Q: What does r2SCAN give for TlCaRhF6 [Imma]?
A: The Rh–F nearest-neighbor distance is 1.97 angstrom, the Ca–F nearest-neighbor distance is 2.21 angstrom and the Tl–F nearest-neighbor distance is 2.52 angstrom.

Task: estimate the r2SCAN result for LiScO2 [I41/amd].
Answer: dimensionless Fröhlich coupling strength for electrons 2.51, e⁻ polaron binding energy 207 meV, polaron-renormalized electron effective mass 1.3 m₀ and effective longitudinal optical phonon frequency 81 meV

Q: What does r2SCAN+rVV10+SOC give for a sheet of HfSn3S5Se3 [Pm] (2 layers) (remark: doubtful)?
A: The surface ionization potential is 6.3 eV.

Task: estimate the r2SCAN result for Y₂FeC₂ [C2/m].
Answer: bulk modulus B_0 100 GPa

Q: What does r2SCAN give for Ba₂CuGa₅ [Cmcm]?
A: The real part of the dielectric function at 633 nm is 3.3 and the Im(ε) at 633 nm is 22.

Task: estimate the PBEsol result for VZrInAl [P4mm] (remark: without LO-TO splitting).
Answer: highest Γ-point phonon frequency 341 cm⁻¹

Task: estimate the HSEsol result for Mg3In2O6 [R3m].
Answer: calculated E_g (direct) 3.120 eV and m_h* (harmonic average over directions) 2.212 m₀

Q: What does PBEsol give for Ti3Si4C7 [R3m] (+2% biaxial strain in the (10-10) plane) (remark: without LO-TO splitting)?
A: The highest Γ-point phonon frequency is 813 cm⁻¹.

Q: What does rVV10 give for In2Ga2Se3Te [Cm] (+1% biaxial strain in the (100) plane)?
A: The lowest optical-branch frequency at the BZ center (negative for an imaginary mode) is 40.61 cm⁻¹.

Task: estimate the r2SCAN result for chalcopyrite Ga₂AsP [I-42d].
Answer: average on-site force constant of Ga 162 N/m, average on-site force constant of As 189 N/m and average on-site force constant of P 198 N/m

Task: estimate the r2SCAN result for perovskite CsCaH₃ [Pm-3m].
Answer: rigidity modulus 21 GPa and tensile modulus 49 GPa

Q: What does r2SCAN+rVV10 and r2SCAN give for PdTeO₃ [P2₁/m]?
A: The ν of the strongest IR band is 581 cm⁻¹, the intensity of the strongest IR band is 627 km/mol, the infrared intensity sum is 2598 km/mol and the frequency of the highest polar LO mode is 728 cm⁻¹.

Q: What does r2SCAN+rVV10 give for CsCaAlTe3 [Cmcm]?
A: The formation energy from the elements is -1.3 eV/atom.

Task: estimate the r2SCAN result for BaAgAl4Si2 [R-3m].
Answer: density 3.86 g/cm^3, crystal binding energy relative to isolated atoms 3.79 eV/atom and electronic density of states at the Fermi level N(E_F) 0.192 per eV per atom

Task: estimate the r2SCAN result for a (201) slab of PbPtTe [P2₁3].
Answer: E_vac − E_F 4.5 eV

Q: What does r2SCAN with HSE06 band edges give for Sn on InAlP2(001) (remark: this method failed a lab check: a barrier's change between two contacts on one III–V crystal; this method failed a lab check: a barrier's change between two nitrides or other such compounds on Si or Ge)?
A: The hole Schottky barrier is 1.30 eV.

Q: What does r2SCAN give for Ta2RhIrSn2 [Pm]?
A: The m_h* (∥ b) is 0.89 m₀, the effective mass of holes at 14° to the a-axis is 0.94 m₀ and the valence-band hole effective mass at an angle of 14° to the reciprocal axis c* is 1.0 m₀.

Task: estimate the PBEsol result for the neutral C interstitial (Cᵢ) in B1 ScN (32-atom cell, N-rich).
Answer: energy of formation 5.2 eV

Task: estimate the r2SCAN+rVV10 shifted to the HSE06 gap result for C₈H₁₂O₂ [P2₁/c].
Answer: n (λ = 589 nm, E at 11° to a) 1.62, n at 589 nm along the indicatrix axis 31° from the crystallographic c axis 1.65 and refractive index n_b at 589 nm 1.65

Q: What does HSE06 give for SrGeP2O8 [C2/m] (-1.2% biaxial strain in the (001) plane)?
A: The calculated band gap is 6.7 eV.

Task: estimate the PET-OMat-S (machine-learned potential) result for Ni₂CoIn₂ [P3m1].
Answer: lowest optical-branch frequency at the BZ center (negative for an imaginary mode) 59.53 cm⁻¹

Task: estimate the r2SCAN with HSE06 band edges result for F at the O position (F_{O}) in CaAg₂O₄ [I4₁/a] (remark: further charges may be stable).
Answer: number of unpaired electrons (q = +1) 0.00 and number of unpaired electrons (q = 0) 1

Q: What does r2SCAN give for Ag₂Mo₃Te₃O₁₆ [C2]?
A: The m*_DOS (electrons) is 2.5 m₀, the conduction band effective density of states N_c at 300 K is 1e+20 cm^-3, the ΔE to next CB is 0.08 eV, the effective mass (holes) is 9.8 m₀, the m_h* (DOS) is 6.5 m₀ and the valence-band effective DOS at 300 K is 4.1e+20 cm^-3.

Task: estimate the r2SCAN+rVV10 result for Cs2K2CdSb2 [R-3m].
Answer: avg. Bader vol. (Cs) 44.9 Å3, avg. Bader vol. (K) 28.5 Å3, avg. Bader vol. (Cd) 46.7 Å3 and avg. Bader vol. (Sb) 66.7 Å3